First-principles data

compound	symmetry	experiment	functional	remark	result
CsPb2Po(CO3)F	R3m	-	HSEsol	-	calculated band gap 2.16 eV
ordered SnTe0.25S0.75	Pm	-	HSE06	-	calculated least direct gap 1.12 eV; calculated band gap with spin-orbit coupling 0.70 eV
RuRh2	P-3m1	-	BLYP	-	density of states within about 0.2 eV of the Fermi level 1.108 states/eV per atom; mean Fermi velocity 5.375 10⁵ m/s
C8H4N2	P21/c	-	r2SCAN+rVV10	-	electron mass (at 21° from the normal to the bc plane) 1.7 m_e; electron mass (along b) 5.5 m_e; electron mass (at 5° from [10−1]) 5.8 m_e
RbIrCdH6	P312	-	r2SCAN	-	bulk over shear modulus 3.54; longitudinal sound speed 3.02 km/s; transverse sound speed 1.37 km/s; mean sound speed 1.54 km/s; Debye temperature 190 K; minimum lattice thermal conductivity 0.55 W/(m K)
SrAs(10-10)/PbTe(111) heterojunction	-	-	r2SCAN+rVV10 with HSE06 band edges	-	valence offset (film less substrate) 0.0573 eV; conduction offset (film less substrate) 0.243 eV
Zr3MnCo7Ir	R3m	-	r2SCAN	-	volume 13.9 Å³ per atom
VRh2Pt	Ama2	-	r2SCAN	-	lattice constant a 4.316 Å; lattice constant b 9.430 Å; lattice constant c 5.424 Å; density 13.60 g/cm³; mean distance to the nearest neighbour 2.658 Å
Sr3Cu2Si4	C2/m	-	r2SCAN	-	calculated band gap 0.00 eV
Zr2Ni2AlSb	I-42d	-	r2SCAN	-	powder d 340 pm/V; largest d with pump and harmonic polarised alike 465 pm/V; Miller ratio 0.048 pm/V
Zr4Mo4Al3Ga	Amm2	-	r2SCAN+SOC	-	volume 18.1 Å³ per atom
Ba2YF7	C2/c	-	r2SCAN	-	density 5.45 g/cm³; energy above competing phases 39 meV/atom; cohesive energy 5.73 eV/atom
amorphous Hf0.77Nb0.23O2.115	-	-	r2SCAN+rVV10	a learned potential made the glass	electronic dielectric constant 4.53; static dielectric constant 20.7
BaCu2P2S6	P-1	-	r2SCAN	-	energy of formation -0.75 eV per atom
B2 CsBr	-	zone-centre TO phonon = 73 cm⁻¹ (CsCl type, infrared reflectivity oscillator fit)	r2SCAN+D3	-	TO phonon at Γ 74.4 cm⁻¹
L21 Co2CrAl	-	-	r2SCAN	-	volume 11.4 Å³ per atom